formula & symmetry & method & result \\
\hline
LiBe$_{2}$F$_{5}$ (lithium beryllium fluoride) & P2$_{1}$, no. 4 & r2SCAN+rVV10 & computed least direct gap 8.89 eV \\
H$_{6}$O$_{10}$SrS$_{2}$ & R-3, no. 148 & r2SCAN+rVV10 & volume 9.6 Å³ per atom \\